With r2SCAN+rVV10 shifted to the HSE06 gap, we obtain for CsRbTiSe2S in C2/m a calculated onset above band gap of 0.07 eV, an onset of direct absorption at 10 per μm of 3.16 eV, a direct absorption at 589 nm of 0.00 per μm and an efficiency of an ideal solar cell 0.5 μm thick by direct absorption of 15.1 %.
With DFT-r2SCAN, we obtain for Mg2 O1 S1 in Pmmn a bulk modulus of 100 GPa.
With DFT-r2SCAN, we obtain for H1 P1 Ra1 Zn1 in P3m1 a calculated least direct gap of 1.86 eV and a calculated band gap with spin-orbit coupling of 1.67 eV.
Calculations on Cs6 Mg1 Sn6 Tl6 in R-3 with DFT-HSE06 yield a calculated least direct gap of 1.27 eV and a calculated band gap with spin-orbit coupling of 1.04 eV.
With DFT-HSE06, we obtain for As1 Bi1 S3 in Pnma a calculated band gap of 1.18 eV.
Calculations on Pd(Cu) in Cu1 O3 Sr2 in Immm (1 in 5) with DFT-r2SCAN yield a density of states within about 0.4 eV of the Fermi level of 0.105 states/eV per atom.
With r2SCAN+rVV10, we obtain for C8H9CuF8N4Sb in P4/nmm a magnetic moment of 0.00 μB/atom.
Calculations on F14 Mg3 Sr4 in P-62m with DFT-r2SCAN yield an electronic permittivity of 2.17, an ionic permittivity of 7.83, a refractive index of 1.47, a birefringence of 0.009, a reflectance below the gap of 0.036 and an electronic polarisability of 18.5 Å³ per formula unit.